Computed values

Crystal	Space group	Functional	Result
La4AgGeN	Cmcm	r2SCAN	energy above hull 52 meV/atom; cohesive energy 4.70 eV/atom; states at Fermi level 0.13 per eV per atom; unenhanced Sommerfeld coefficient 2.17 mJ/(mol K²); density 6.37 g/cm³
Ti4N5	I4/m	a learned potential, harmonic, on a structure that the potential relaxed and DFT didn't	ratio of the lowest phonon gap's upper edge to its lower (1 if there is no gap) by a learned potential 1; zero-point energy by a learned potential 77.0 meV per atom; vibrational entropy at 298 K by a learned potential 130.5 J/(mol K)
Zn3InGaO6	R3m	r²SCAN, harmonic	vibrational entropy at 298 K by r2SCAN 223 J/(mol K); highest phonon at Γ without the LO shift by r2SCAN 638 cm⁻¹; most imaginary phonon (negative, or 0 if there is none) by r2SCAN 0 cm⁻¹; lowest optical phonon at Γ (negative if imaginary) by r2SCAN 54 cm⁻¹; mean phonon frequency by r2SCAN 335 cm⁻¹; zero-point energy by r2SCAN 62.4 meV per atom
monoclinic Co4Ni3Pd	C2/m, #12	r2SCAN	energy above hull 68 meV/atom; cohesive energy 4.58 eV/atom; states at Fermi level 0.94 per eV per atom; unenhanced Sommerfeld coefficient 17.60 mJ/(mol K²); density 9.54 g/cm³